{"formula": "KVO3", "sg": "Pbcm", "xc": "r2SCAN", "K-site V_zz [×10²¹ V/m²]": -2.01, "EFG asymmetry parameter η at the K site": 0.92, "abs(C_Q) for K [MHz]": 2.94, "highest pure quadrupole resonance frequency of potassium [MHz]": 1.67, "V-site V_zz [×10²¹ V/m²]": 4.17, "EFG asymmetry parameter η at the V site": 0.92}
{"formula": "Y5AgGa2", "sg": "I4/mcm", "xc": "r2SCAN", "Ag-site V_zz [×10²¹ V/m²]": -3.77, "EFG asymmetry parameter η at the Ag site": 0.00, "Ga-site V_zz [×10²¹ V/m²]": 3.82, "EFG asymmetry parameter η at the Ga site": 0.69, "abs(C_Q) for Ga [MHz]": 15.8, "highest pure quadrupole resonance frequency of gallium [MHz]": 8.49}
{"formula": "Sr3GaTi2O9", "sg": "P-3m1", "xc": "r2SCAN", "Ga-site V_zz [×10²¹ V/m²]": -0.06, "EFG asymmetry parameter η at the Ga site": 0.00, "abs(C_Q) for Ga [MHz]": 0.255, "highest pure quadrupole resonance frequency of gallium [MHz]": 0.128, "Ti-site V_zz [×10²¹ V/m²]": 0.11, "EFG asymmetry parameter η at the Ti site": 0.00}
{"formula": "MnNi5", "sg": "Cm", "xc": "r2SCAN", "Mn-site V_zz [×10²¹ V/m²]": 0.84, "EFG asymmetry parameter η at the Mn site": 0.13, "abs(C_Q) for Mn [MHz]": 6.69, "highest pure quadrupole resonance frequency of manganese [MHz]": 2.00}
{"formula": "Pd2In", "sg": "Pnma", "xc": "r2SCAN", "In-site V_zz [×10²¹ V/m²]": 6.62, "EFG asymmetry parameter η at the In site": 0.38, "abs(C_Q) for In [MHz]": 124, "highest pure quadrupole resonance frequency of indium [MHz]": 20.4}
{"formula": "Fr2Zn3I8", "sg": "Cm", "xc": "r2SCAN+rVV10", "Fr-site V_zz [×10²¹ V/m²]": -7.20, "EFG asymmetry parameter η at the Fr site": 0.47}
{"formula": "KInP2S7", "sg": "C2", "xc": "r2SCAN", "K-site V_zz [×10²¹ V/m²]": 1.30, "EFG asymmetry parameter η at the K site": 0.62, "abs(C_Q) for K [MHz]": 1.90, "highest pure quadrupole resonance frequency of potassium [MHz]": 1.01, "In-site V_zz [×10²¹ V/m²]": -2.40, "EFG asymmetry parameter η at the In site": 0.20}
{"formula": "Sc5Mg4Co2", "sg": "Pbam", "xc": "r2SCAN", "Co-site V_zz [×10²¹ V/m²]": 3.27, "EFG asymmetry parameter η at the Co site": 0.64, "abs(C_Q) for Co [MHz]": 33.2, "highest pure quadrupole resonance frequency of cobalt [MHz]": 6.82}